First-principles data

crystal & space group & method & remark & result \\
\hline
AlGaSb2 & P-4m2, tetragonal & HSEsol & - & volume of the conventional unit cell 113.7 Å³; number of formula units Z 1 \\
Hf3In6N13Zr6 & P2/m, monoclinic & DFT-PBEsol & - & unit-cell volume (Z = 2) 832.7 Å³ \\
mercury(II) sulfide (HgS) & P3_121, trigonal & DFT (LDA) & - & unit cell volume 119.8 Å³; number of atoms in the cell 6 \\
Ca2MnS3 & P-3m1 & DFT-r2SCAN & not the ground state & volume of the unit cell 127.3 Å³; number of atoms in the cell 6 \\
InBPAs & Pm & PET-OMat-S (machine-learned potential) & - & conventional cell volume (8 atoms) 155.2 Å³ \\
tetraboron carbide (B4C) & Cm, monoclinic & vdW-DF3-opt2 & - & conventional cell volume 216.3 Å³; number of formula units Z 6 \\
SSe3SnZr & Cm, monoclinic & rVV10 & doubtful: it relaxed to a cell whose proportions differ from the given one's by over 8% & cell volume V 311.0 Å³; number of formula units Z 2 \\
Al5Ga2P7 & Imm2, orthorhombic & DFT-PBEsol & - & unit cell volume (28 atoms) 570.3 Å³ \\
caesium hexafluorohafnate (Cs2HfF6) & P-3m1, trigonal & vdW-DF-C09 & - & unit-cell volume (9 atoms) 162.3 Å³ \\
Ag2CdSSe3Sn & Pc, monoclinic & r²SCAN+rVV10 & - & cell volume V (16 atoms) 426.6 Å³ \\
Cl6InLaLiNa & R3, rhombohedral & vdW-DF-cx & - & conventional cell volume (hexagonal axes, 30 atoms) 842.0 Å³; volume per atom 28.07 Å³ \\
CoGaNi2 & P4/mmm, tetragonal & HSEsol & - & unit-cell volume 45.07 Å³; number of formula units Z 1 \\
Ba2ZnSi2O7 & C2/c & DFT-HSE06 & - & unit cell volume (48 atoms) 719.0 Å³ \\
Br4ClCsLa2 & I4/mcm, tetragonal & HSE06+D3 & - & cell volume V 985.6 Å³; number of formula units Z 4; volume per atom 30.80 Å³ \\
divanadium pentoxide (V2O5) & Fdd2, orthorhombic & r²SCAN+rVV10 & - & volume of the unit cell (Z = 8) 898.2 Å³ \\
HgS4Se2Zn5 & Cm, monoclinic & DFT-PBE & - & unit cell volume (Z = 2) 534.1 Å³ \\